Computed values

Compound; Case; Method; Remark; Vertical CTL (-1 → 0) vs. VBM [eV]; Vertical charge transition level below the CBM, charge -1 to 0 [eV]
amorphous Si3N4; As on N's site, mean over sites; HSE06; "this method missed its lab check in oxides; a learned potential made the glass; only 2 of 6 sites gave a value"; 1.85; 2.35